First-principles data

We ran r²SCAN+rVV10 and r²SCAN on BaMgSbF (P4/nmm) and found that its frequency of the strongest IR mode is 201 1/cm, its intensity of the strongest infrared line is 569 km/mol, its total infrared absorption intensity is 1217 km/mol and its highest polar longitudinal optical phonon frequency is 309 1/cm.

When CrSnS3 (R-3, no. 148) is calculated with r²SCAN+rVV10 and HSE06, the frequency of the strongest IR mode is 307 1/cm, the intensity of the strongest infrared line is 687 km/mol, the total infrared absorption intensity is 1816 km/mol and the highest polar longitudinal optical phonon frequency is 359 1/cm.

We ran r²SCAN and HSE06 on CaCuF5 (C2/c, no. 15) and found that its frequency of the strongest IR mode is 561 1/cm, its intensity of the strongest infrared line is 550 km/mol, its total infrared absorption intensity is 2195 km/mol and its highest polar longitudinal optical phonon frequency is 663 1/cm.

We ran r²SCAN+U and HSE06 on SrCrF4 (I4/mcm, no. 140) and found that its frequency of the strongest IR mode is 467 1/cm, its intensity of the strongest infrared line is 363 km/mol, its total infrared absorption intensity is 1339 km/mol and its highest polar longitudinal optical phonon frequency is 570 1/cm.

We ran r2SCAN on CsGa(SeO3)2 (C2/m, no. 12) and found that its frequency of the strongest IR mode is 696 1/cm, its intensity of the strongest infrared line is 1202 km/mol, its total infrared absorption intensity is 5013 km/mol and its highest polar longitudinal optical phonon frequency is 855 1/cm.

When Ba3MgMo2O9 (C2, no. 5) is calculated with r²SCAN+U and HSE06, the frequency of the strongest IR mode is 272 1/cm, the intensity of the strongest infrared line is 1812 km/mol, the total infrared absorption intensity is 17609 km/mol and the highest polar longitudinal optical phonon frequency is 777 1/cm.

When alpha-platinic oxide (P-3m1, no. 164) is calculated with r²SCAN+rVV10 and r²SCAN, the frequency of the strongest IR mode is 562 1/cm, the intensity of the strongest infrared line is 1467 km/mol, the total infrared absorption intensity is 1500 km/mol and the highest polar longitudinal optical phonon frequency is 651 1/cm.

We ran r²SCAN and HSE06 on BaGd2O4 (Fd-3m, no. 227) and found that its frequency of the strongest IR mode is 238 1/cm, its intensity of the strongest infrared line is 2892 km/mol, its total infrared absorption intensity is 5529 km/mol and its highest polar longitudinal optical phonon frequency is 531 1/cm.

When Gd2Ge2O7 (C2/m) is calculated with r²SCAN and HSE06, the frequency of the strongest IR mode is 714 1/cm, the intensity of the strongest infrared line is 1708 km/mol, the total infrared absorption intensity is 8224 km/mol and the highest polar longitudinal optical phonon frequency is 989 1/cm.

When silver bismuth sulphide (AgBiS2) (R-3m, no. 166) is calculated with r2SCAN, the frequency of the strongest IR mode is 85 1/cm, the intensity of the strongest infrared line is 2380 km/mol, the total infrared absorption intensity is 2989 km/mol and the highest polar longitudinal optical phonon frequency is 235 1/cm.

We ran r²SCAN+U and HSE06 on iron(III) titanate (Fe2TiO5) (Cmcm, no. 63) and found that its frequency of the strongest IR mode is 464 1/cm, its intensity of the strongest infrared line is 3039 km/mol, its total infrared absorption intensity is 10801 km/mol and its highest polar longitudinal optical phonon frequency is 848 1/cm.

When monoclinic Li6PS5I is calculated with r2SCAN, the frequency of the strongest IR mode is 352 1/cm, the intensity of the strongest infrared line is 496 km/mol, the total infrared absorption intensity is 4693 km/mol and the highest polar longitudinal optical phonon frequency is 587 1/cm.

When Mg2ZrSnO6 (R3) is calculated with r2SCAN, the frequency of the strongest IR mode is 416 1/cm, the intensity of the strongest infrared line is 1709 km/mol, the total infrared absorption intensity is 8744 km/mol and the highest polar longitudinal optical phonon frequency is 745 1/cm.

We ran r2SCAN on Ba3In2WO9 (Immm) and found that its frequency of the strongest IR mode is 596 1/cm, its intensity of the strongest infrared line is 1634 km/mol, its total infrared absorption intensity is 15369 km/mol and its highest polar longitudinal optical phonon frequency is 823 1/cm.

When Y3Fe2Ga3O12 garnet is calculated with r²SCAN+U and HSE06, the frequency of the strongest IR mode is 319 1/cm, the intensity of the strongest infrared line is 4590 km/mol, the total infrared absorption intensity is 15608 km/mol and the highest polar longitudinal optical phonon frequency is 715 1/cm.

When PbZrO3 (R-3) is calculated with r²SCAN+rVV10 and r²SCAN, the frequency of the strongest IR mode is 372 1/cm, the intensity of the strongest infrared line is 2495 km/mol, the total infrared absorption intensity is 6123 km/mol and the highest polar longitudinal optical phonon frequency is 647 1/cm.

We ran r2SCAN on lanthanum oxycyanamide (La2O2(CN2)) (P63/mmc, no. 194) and found that its frequency of the strongest IR mode is 2093 1/cm, its intensity of the strongest infrared line is 4342 km/mol, its total infrared absorption intensity is 8716 km/mol and its highest polar longitudinal optical phonon frequency is 2189 1/cm.

We ran r2SCAN on Cu3ScS3 (R-3, no. 148) and found that its frequency of the strongest IR mode is 235 1/cm, its intensity of the strongest infrared line is 1536 km/mol, its total infrared absorption intensity is 3196 km/mol and its highest polar longitudinal optical phonon frequency is 340 1/cm.

When LaSeCl (Pnma) is calculated with r²SCAN+rVV10 and r²SCAN, the frequency of the strongest IR mode is 128 1/cm, the intensity of the strongest infrared line is 242 km/mol, the total infrared absorption intensity is 872 km/mol and the highest polar longitudinal optical phonon frequency is 261 1/cm.

We ran r²SCAN+U and HSE06 on BaMn2Si2O7 (C2/c, no. 15) and found that its frequency of the strongest IR mode is 914 1/cm, its intensity of the strongest infrared line is 722 km/mol, its total infrared absorption intensity is 7365 km/mol and its highest polar longitudinal optical phonon frequency is 1030 1/cm.

When K2SnO2 (P212121, no. 19) is calculated with r2SCAN, the frequency of the strongest IR mode is 489 1/cm, the intensity of the strongest infrared line is 561 km/mol, the total infrared absorption intensity is 2143 km/mol and the highest polar longitudinal optical phonon frequency is 624 1/cm.

We ran r2SCAN on BaMgCr2O8 (P-3m1, no. 164) and found that its frequency of the strongest IR mode is 939 1/cm, its intensity of the strongest infrared line is 4035 km/mol, its total infrared absorption intensity is 7186 km/mol and its highest polar longitudinal optical phonon frequency is 1030 1/cm.

We ran r2SCAN on Cu2InAlSe2S2 (P1, no. 1) and found that its frequency of the strongest IR mode is 419 1/cm, its intensity of the strongest infrared line is 477 km/mol, its total infrared absorption intensity is 1952 km/mol and its highest polar longitudinal optical phonon frequency is 443 1/cm.

We ran r²SCAN+U and HSE06 on Mg14NiAlO16 (Pmmm, no. 47) and found that its frequency of the strongest IR mode is 434 1/cm, its intensity of the strongest infrared line is 3749 km/mol, its total infrared absorption intensity is 19568 km/mol and its highest polar longitudinal optical phonon frequency is 797 1/cm.

When K2Al2Si3O10 (Fdd2, no. 43) is calculated with r2SCAN, the frequency of the strongest IR mode is 1002 1/cm, the intensity of the strongest infrared line is 1213 km/mol, the total infrared absorption intensity is 10142 km/mol and the highest polar longitudinal optical phonon frequency is 1141 1/cm.

When Mo3Te4Se2 (P3m1, no. 156) is calculated with r²SCAN+rVV10 and r²SCAN, the frequency of the strongest IR mode is 241 1/cm, the intensity of the strongest infrared line is 302 km/mol, the total infrared absorption intensity is 678 km/mol and the highest polar longitudinal optical phonon frequency is 337 1/cm.

We ran r²SCAN+rVV10 and r²SCAN on La2GeI2 (P-3m1) and found that its frequency of the strongest IR mode is 120 1/cm, its intensity of the strongest infrared line is 1601 km/mol, its total infrared absorption intensity is 2049 km/mol and its highest polar longitudinal optical phonon frequency is 194 1/cm.

When Sr3GeS4 (Pmn21, no. 31) is calculated with r²SCAN+rVV10 and r²SCAN, the frequency of the strongest IR mode is 164 1/cm, the intensity of the strongest infrared line is 594 km/mol, the total infrared absorption intensity is 3036 km/mol and the highest polar longitudinal optical phonon frequency is 313 1/cm.

When MnInGaF6 (P312, no. 149) is calculated with r²SCAN+U and HSE06, the frequency of the strongest IR mode is 352 1/cm, the intensity of the strongest infrared line is 726 km/mol, the total infrared absorption intensity is 2260 km/mol and the highest polar longitudinal optical phonon frequency is 514 1/cm.

We ran r²SCAN and HSE06 on CoCr2Se3S (Cm) and found that its frequency of the strongest IR mode is 306 1/cm, its intensity of the strongest infrared line is 284 km/mol, its total infrared absorption intensity is 1538 km/mol and its highest polar longitudinal optical phonon frequency is 346 1/cm.

We ran r²SCAN+rVV10 and r²SCAN on BiSeCl (Pnma) and found that its frequency of the strongest IR mode is 75 1/cm, its intensity of the strongest infrared line is 507 km/mol, its total infrared absorption intensity is 972 km/mol and its highest polar longitudinal optical phonon frequency is 219 1/cm.

When Mg2VO3(PO4) (Cm, no. 8) is calculated with r2SCAN, the frequency of the strongest IR mode is 865 1/cm, the intensity of the strongest infrared line is 1398 km/mol, the total infrared absorption intensity is 10103 km/mol and the highest polar longitudinal optical phonon frequency is 1160 1/cm.